Simulation summary

| compound | symmetry | method | remark | largest atomic magnetic moment [μB] | net magnetization [T] | abs((N_↑ − N_↓)/(N_↑ + N_↓)) at EF [%] | energy of the lowest non-ferromagnetic order relative to the ferromagnetic state [meV per magnetic atom] |
|---|---|---|---|---|---|---|---|
| trigonal TiCu3P2 | #164 | r²SCAN+rVV10 | the magnetic order is undecided | 0.60 | 0.00 | 0.00 | -4 |